First-principles data

According to r2SCAN meta-GGA, Sr₂Y₂Sn₂O (space group I4/mmm) has a calculated bandgap energy of 0.00 eV. At the HSE06 hybrid DFT level, a Mg₃Y₃CuGe₂(101̄0) slab (space group P6̄2m) (film thickness 18.6 Å) shows a calculated bandgap energy of 0.00 eV. At the DFT (PBEsol) level, NaLiSn₄Cl₁₀ (space group I422) shows a calculated bandgap energy of 2.61 eV. At the HSE06 hybrid DFT level, Rb₃Pm₂SmS₆ (space group C2/m) (remark: 4f levels left out) shows a calculated bandgap energy of 3.13 eV. At the HSE06+D3(BJ) level, InGa2TeSe2 (space group Cm) shows a calculated bandgap energy of 1.26 eV. According to HSE06 hybrid DFT, Cd₃Hg₂Zn₃S₈ (space group P3m1) (-3% biaxial strain parallel to (0001)) has a calculated bandgap energy of 1.49 eV. At the B3LYP level, C₆H₁₁I₃N₂O (space group P2₁/c) shows a calculated bandgap energy of 3.23 eV. According to r²SCAN+rVV10, SrEu₂AsCl₃ (space group P4/mmm) has a calculated bandgap energy of 0.00 eV. At the rVV10 level, C34H24Se2 (space group C2/c) shows a calculated bandgap energy of 0.70 eV. According to HSE06@PBE, a two-dimensional crystal of BiSb₃SeTe₅ (+4% in-plane uniaxial strain perpendicular to the shortest lattice vector) has a calculated bandgap energy of 0.91 eV. At the HSEsol level, ZrTaHf₆ (space group Amm2) shows a calculated bandgap energy of 0.00 eV. According to HSE06 hybrid DFT, Tl2BaNb2O7 (space group C2/m) has a calculated bandgap energy of 2.60 eV.